Calculated properties

r²SCAN+rVV10 gives orthorhombic inverse perovskite Sr3SiO a density of 4.02 g/cm³, an energy above competing phases of -23 meV/atom and a cohesive energy of 4.22 eV/atom.
r²SCAN+D3(BJ) gives Hf2PtS4Te2 in #156 a density of 7.274 g/cm³, a mean distance to the nearest neighbour of 2.568 Å, a lattice constant a of 3.719 Å, a lattice constant c of 17.83 Å and a mean distance from the Pt site to its 3 nearest neighbours of 2.466 Å.
DFT (r2SCAN) predicts that Ta5W4Cr in #123 has a density of 17.1 g/cm³.
r²SCAN+U gives Mg14ZnMnO16 in #123 a density of 3.94 g/cm³ and an energy above competing phases of 13 meV/atom.
r²SCAN+rVV10 predicts that non-crystalline (Hf0.88Ti0.12)O2 (remark: a learned potential made the glass) has a density of 8.94 g/cm³.
DFT (r2SCAN) predicts that TaIBr4 in #2 has a density of 4.82 g/cm³, an energy above competing phases of 4 meV/atom and a cohesive energy of 3.38 eV/atom.
DFT (r2SCAN) predicts that CuInGeSe4 in I-4 has a density of 5.23 g/cm³, an energy above competing phases of -4 meV/atom and a cohesive energy of 3.36 eV/atom.
DFT (r2SCAN) gives Lu2V3Ge4 in #62 a density of 8.65 g/cm³, an energy above competing phases of -42 meV/atom, a cohesive energy of 4.91 eV/atom and a states at Fermi level of 0.33 per eV per atom.
DFT (r2SCAN) gives ScCuSi in P-62m a density of 4.90 g/cm³, an energy above competing phases of -46 meV/atom, a cohesive energy of 4.89 eV/atom and a states at Fermi level of 0.16 per eV per atom. Experimentally, ScCuSi (P-62m) has a density of 4.85 g/cm³ (Fe2P type, X-ray density, X-ray powder diffraction).
DFT (r2SCAN) gives ScZrTiB6 in P-6m2 a density of 4.77 g/cm³, an energy above competing phases of 23 meV/atom, a cohesive energy of 6.74 eV/atom and a states at Fermi level of 0.18 per eV per atom.
DFT (r2SCAN) gives SrMnAsF in #129 a density of 5.06 g/cm³, an energy above competing phases of -45 meV/atom and a cohesive energy of 4.42 eV/atom.
DFT (r2SCAN) predicts that LaCuTe2 in #122 has a density of 6.66 g/cm³, an energy above competing phases of 214 meV/atom, a cohesive energy of 4.10 eV/atom and a states at Fermi level of 0.13 per eV per atom.
a learned potential predicts that non-crystalline Si28.6Al10O39.9N21.5 has a density of 2.689 g/cm³, a number density of 80.459 atoms/nm³ and a mean coordination of the cations of 4.040.
DFT (r2SCAN) gives MgAs2 in #64 a density of 4.457 g/cm³, a mean distance to the nearest neighbour of 2.535 Å, a lattice constant a of 7.907 Å, a lattice constant b of 8.604 Å, a lattice constant c of 11.44 Å and a mean distance from the As site to its 2 nearest neighbours of 2.430 Å.
r²SCAN+U+rVV10 gives Cu3SiO4 in #121 a density of 5.36 g/cm³ and an energy above competing phases of 96 meV/atom.
r²SCAN+U gives GaMoO4 in I41md a density of 5.99 g/cm³ and an energy above competing phases of 20 meV/atom.